Calculated properties

r²SCAN gives europium palladium antimonide (EuPdSb) in Pnma a modulus of elasticity in shear of 36.5 GPa, a modulus of elasticity of 94.4 GPa, a Poisson ratio of 0.29, a ρ_calc of 8.85 g/cm^3, a bulk modulus B of 74.3 GPa and a universal elastic anisotropy (A_U) of 0.16.
r²SCAN predicts that Zn7ReO8(O2)4 in P1 has a modulus of elasticity in shear of 22 GPa and a modulus of elasticity of 57 GPa.
r²SCAN+rVV10 predicts that Y6Sb2Te3Se in C2/m has a modulus of elasticity in shear of 38.0 GPa, a modulus of elasticity of 96.0 GPa, a Poisson ratio of 0.26, a ρ_calc of 6.05 g/cm^3, a bulk modulus B of 68.0 GPa and a universal elastic anisotropy (A_U) of 1.8.
r²SCAN+rVV10 gives La5Te4S in I4/mmm a modulus of elasticity in shear of 27.8 GPa, a modulus of elasticity of 72.7 GPa, a Poisson ratio of 0.31, a ρ_calc of 6.40 g/cm^3, a bulk modulus B of 62.6 GPa and a universal elastic anisotropy (A_U) of 3.0.